According to Meep, on r²SCAN, IrGe (Pnma, #62) has an image contrast of the mask's dense lines of 96.0 % and a mask-induced best-focus difference between two pitches of 5.4 nm.
According to Meep, on r²SCAN, La8BiS7 (Fm-3m, #225) has an image contrast of the mask's dense lines of 97.8 % and a mask-induced best-focus difference between two pitches of 5.9 nm.